With r2SCAN+U, we obtain for monoclinic Li3CrF6 a ΔEf of -3.2 eV/atom.

With r2SCAN+rVV10, we obtain for Ga2TaO3 (P-31m) a ΔEf of -1.9 eV/atom.

With DFT-r2SCAN, we obtain for Gd3NCl6 (P-1) a ΔEf of -2.5 eV/atom.

With r2SCANh, we obtain for SrY2O (R-3m) a ΔEf of -1.3 eV/atom.

Calculations on Ba2SrCdS4 (P2/m) with DFT-r2SCAN yield a ΔEf of -2.0 eV/atom.

With r2SCAN+rVV10, we obtain for Ag3Mg2AuGe2Te8 (P-4) a ΔEf of -0.3 eV/atom.

Calculations on KAm(SO4)2 (P-1) with DFT-r2SCAN yield a ΔEf of -2.1 eV/atom.

With DFT-r2SCAN, we obtain for GaAl6N4As3 (R3m) a ΔEf of -0.6 eV/atom.

With DFT-r2SCAN, we obtain for DyMg3 (Fm-3m) a ΔEf of -0.1 eV/atom.

With DFT-r2SCAN, we obtain for YHfNi4Ga2 (P-6m2) a ΔEf of -0.6 eV/atom.

Calculations on PbCd2SeTe2 (P3m1) with SevenNet-0 (machine-learned potential) yield a ΔEf of -0.5 eV/atom.

Calculations on Lu4S3O4 (Amm2) with SCAN+rVV10 yield a ΔEf of -3.2 eV/atom.